Calculated properties

Compound & Symmetry & System & Theory & Remark & Result \\
\hline
orthorhombic NaAg$_{3}$O$_{2}$ & Ibam, orthorhombic & 300 K & r²SCAN & - & lattice thermal conductivity within one 100 nm grain (a) 1.1 W/(m K); lattice thermal conductivity within one 100 nm grain (b) 1.6 W/(m K); lattice thermal conductivity within one 100 nm grain (c) 3.0 W/(m K) \\
orthorhombic SrCaCuAs$_{2}$ & Cmc2$_{1}$, orthorhombic & - & r²SCAN & - & quadrupole coupling size (Ca) 1.18 MHz; highest NQR line (Ca) 0.251 MHz; field gradient Vzz (Cu) -1.61 ×10²¹ V/m²; field gradient's asymmetry (Cu) 0.33; quadrupole coupling size (Cu) 8.59 MHz; highest NQR line (Cu) 4.37 MHz \\
Hf$_{5}$Si$_{3}$/Si(110), with interfacial S & - & - & r²SCAN with HSE06 band edges & this method failed its lab check & electron barrier 0.74 eV; hole barrier 0.38 eV \\
2H-tungsten(IV) selenide & - & W-site Pd ($\mathrm{Pd_{W}}$) & r²SCAN+rVV10 with HSE06 band edges & - & unpaired electrons (charge -1) 1 \\
trigonal Hg$_{2}$CdSeTe$_{2}$ & P3m1, trigonal & - & GGA-PBEsol & - & elastic constant C44 12.02 GPa; Poisson's ratio (Hill average) 0.361; longitudinal speed of sound in a polycrystal 2.952 km/s; transverse speed of sound in a polycrystal 1.378 km/s; elastic Debye temperature 144.6 K \\
orthorhombic ScFeAl$_{2}$ & Cmcm, orthorhombic & spin-restricted & GGA-PBEsol & - & density of states within about 0.4 eV of the Fermi level 0.918 states/eV per atom; energy relative to the ferromagnetic start 0.00 meV per Fe atom \\
TiAu4 & I4/m & (231) surface & r²SCAN & - & surface energy 1.3 J/m2 \\
ZrSiS(001) (P4/nmm)/AgGaSe$_{2}$(101) (I$\bar{4}$2d) & - & - & r²SCAN+rVV10 & this method failed a lab check: work of separation & work of separation 0.33 J/m² \\
monoclinic V$_{4}$WRh & C2/m, monoclinic & - & r²SCAN & - & shear modulus 97.8 GPa; Young's modulus 258 GPa; Poisson ratio 0.32; density 9.95 g/cm³; hydrostatic bulk modulus 238 GPa; universal anisotropy index 0.11 \\
trigonal Ac$_{3}$Ni$_{2}$GaO$_{9}$ & P$\bar{3}$m1, trigonal & - & HSE & - & calculated band gap 0.0 eV \\
triclinic AgMo$_{6}$Se$_{4}$S$_{4}$ & P1, triclinic & - & r²SCAN & - & electrons per atom (filled shells, S 3p) 4.5; band centre from the Fermi level (filled shells, S 3p) -4.00 eV \\
rhombohedral Zn$_{6}$Mn$_{5}$Ge$_{3}$N$_{14}$ & R3, rhombohedral & - & r²SCAN & - & shear modulus 60 GPa; Young's modulus 162 GPa \\
cubic Ca$_{2}$AuSb & Fm$\bar{3}$m, cubic & - & HSE & - & calculated least direct gap 0.35 eV; calculated band gap with spin-orbit coupling 0.10 eV \\
tetragonal MgCd$_{7}$Te$_{8}$ & I$\bar{4}$2m, tetragonal & - & r²SCAN & - & volume 35 Å³/atom \\
monoclinic Sc$_{2}$FeSi$_{2}$ & C2/m, monoclinic & - & r²SCAN & - & elastic constant (C44) 78.4 GPa; elastic constant (C55) 74.7 GPa; elastic constant (C66) 91.6 GPa; elastic constant (C15) -6.5 GPa; elastic constant (C25) 1.1 GPa; elastic constant (C35) 7.8 GPa \\
rhombohedral TbOF & - & - & r²SCAN & - & mean Bader charge (Tb) 2.25 e; mean Bader charge (O) -1.41 e; mean Bader charge (F) -0.84 e \\
AlSe & P63mc & sheet, 1 layer & r²SCAN+D3(BJ) & - & cleavage energy 0.2 J/m2 \\
tetragonal W$_{3}$Si$_{2}$ & P4/mbm, tetragonal & -1% equibiaxial strain in (001) & r²SCAN+SOC & doubtful & density of states within about 0.2 eV of the Fermi level 0.449 states/eV per atom \\
monoclinic TlTbP$_{2}$Se$_{6}$ & P2$_{1}$, monoclinic & - & r²SCAN+rVV10 shifted to the HSE06 gap & 4f levels left out & calculated onset above band gap 0.35 eV; onset of direct absorption at 10 per μm 2.88 eV; direct absorption at 589 nm 0.00 per μm; efficiency of an ideal solar cell 0.5 μm thick by direct absorption 11.8 % \\
rhombohedral K$_{3}$Ir$_{2}$O$_{6}$ & R$\bar{3}$, rhombohedral & - & HSE & - & sizes of the largest moments within atomic spheres (Ir) 0.68 μB; sizes of the largest moments within atomic spheres (O) 0.21 μB \\
monoclinic MnAu$_{2}$Zn$_{2}$ & C2/m, monoclinic & - & r²SCAN & - & mean Bader charge (Mn) 0.87 e; mean Bader charge (Au) -0.81 e; mean Bader charge (Zn) 0.38 e \\
K3MnO4 & P213 & - & r²SCAN+U & - & electron density of states mass 9.0 m_e; effective density of conduction states at 300 K 6.7e+20 per cm³; distance to the next conduction band of its spin 0.00 eV; distance to the conduction bottom of the other spin 0.70 eV; hole mass 8.7 m_e; hole density of states mass 7.0 m_e \\
trigonal Mg$_{3}$O(OH)$_{4}$ & P$\bar{3}$m1, trigonal & - & r²SCAN+rVV10 & - & volume 8 Å³/atom \\
SrCu3O4 & Cmmm & at 600 K & r²SCAN & - & lattice thermal conductivity within one 100 nm grain (a) 3.9 W/(m K); lattice thermal conductivity within one 100 nm grain (b) 3.5 W/(m K); lattice thermal conductivity within one 100 nm grain (c) 1.3 W/(m K) \\
orthorhombic indium sesquiselenide & Imm2, orthorhombic & 600 K & r²SCAN+rVV10 & - & frequency below which heat is carried in 100 nm grains (50%) 40 cm-1; frequency below which heat is carried in 100 nm grains (90%) 86 cm-1 \\
monoclinic zinc monoselenide & Cm, monoclinic & - & r²SCAN & - & highest zone-centre vibration of the computed cell 228.1 cm⁻¹ \\
monoclinic Sr$_{6}$AlMo$_{3}$O$_{14}$ & C2, monoclinic & - & r²SCAN+U and HSE06 & signs depend on the cell's orientation & piezoelectric stress coefficient (e34) -0.02 C/m²; piezoelectric stress coefficient (e36) 0.17 C/m² \\
orthorhombic Lu$_{2}$Mn$_{3}$NiSi$_{4}$ & C222, orthorhombic & - & r²SCAN & - & density of states within about 0.2 eV of the Fermi level 0.527 states/eV per atom; spin polarisation near the Fermi level -17.32 %; largest spin moment on one atom 3.046 μB \\
monoclinic Zn$_{2}$Sn$_{3}$O$_{8}$ & C2/m, monoclinic & - & r²SCAN & - & volume 12 Å³/atom \\
tetragonal ScNbCoRu & P4mm, tetragonal & - & r²SCAN & - & interband ε2 (3 eV) 22; interband ε2 (5 eV) 14 \\
Zn2GeSiN4 & I-4 & holes & r²SCAN + SOC & - & Seebeck coefficient at 900 K (doping 1e+18 per cm³) 865 μV/K; Seebeck coefficient at 900 K (doping 1e+19 per cm³) 667 μV/K; Seebeck coefficient at 900 K (doping 1e+20 per cm³) 469 μV/K; Seebeck coefficient at 900 K (doping 1e+21 per cm³) 271 μV/K \\
johannsenite (CaMnSi$_{2}$O$_{6}$) & - & - & r²SCAN+U & - & shear modulus 57 GPa; Young's modulus 146 GPa \\